| Compound | Space group | System | Functional | Directionally averaged hole effective mass (harmonic mean) [mₑ] | Total energy per atom referenced to zero strain [meV/atom] | Uniaxial stress (+ tensile, − compressive) [GPa] |
|---|---|---|---|---|---|---|
| BiS2 | C2/m | +0.8% uniaxial strain along [001] | r²SCAN+D3(BJ) | 0.323 | 0.159 | 0.332 |